Calculated properties

We ran SevenNet-l3i5 (machine-learned potential) on Ta2ZnO6 [P42/mnm] and found that its unit cell volume (Z = 2) is 213.8 Å³.
We ran PBEsol on Hf9Ni11 [I4/m] and found that its unit cell volume is 604.6 Å³, its number of formula units Z is 2 and its volume per atom is 15.12 Å³.
We ran PBE on K7AsTe2 [P63/mmc] and found that its unit cell volume is 870.4 Å³ and its number of formula units Z is 2.
We ran r²SCAN+rVV10 on Bi12Se19 [R-3m] and found that its unit cell volume (hexagonal axes) is 2701 Å³ and its number of formula units Z is 3.
We ran PBEsol on TiRu4Rh3 [Pmm2] and found that its unit cell volume is 109.0 Å³, its number of formula units Z is 1 and its volume per atom is 13.63 Å³.
We ran PBEsol on Mo8Hf [I4/mmm] and found that its unit cell volume (18 atoms) is 284.2 Å³.
We ran PBE on Sn2PtCoBa [P4/nmm] and found that its unit cell volume (Z = 2) is 236.3 Å³.
We ran SevenNet-0 (machine-learned potential) on Sn3Y4La4GeO2 [Amm2] and found that its unit cell volume is 749.9 Å³ and its number of formula units Z is 2.
When K2ThF6 [P-62m] is calculated with r2SCAN, the unit cell volume is 142.3 Å³ and the number of formula units Z is 1.
When Ba2As2O7 [Imma] is calculated with r2SCAN, the unit cell volume is 577.2 Å³ and the number of formula units Z is 4.
When ZrCoLa2O6 [P4/mmm] is calculated with MACE-MPA-0 (machine-learned potential), the unit cell volume is 134.6 Å³ and the number of formula units Z is 1.
When Ni9Sc2La [R-3m] is calculated with r2SCAN, the unit cell volume (hexagonal axes) is 490.0 Å³ and the number of atoms in the cell is 36.
When alpha-WB is calculated with optB86b-vdW, the unit cell volume (16 atoms) is 166.4 Å³.
We ran PBEsol on Be2Ge2PSb2As [P1] and found that its unit cell volume is 171.8 Å³ and its number of formula units Z is 1.
We ran PBEsol on AgCo [R-3m] and found that its unit cell volume (hexagonal axes) is 82.27 Å³ and its number of formula units Z is 3.
When MnWTaSi6 [I4mm] is calculated with r2SCAN, the unit cell volume (Z = 2) is 238.3 Å³ and the volume per atom is 13.24 Å³.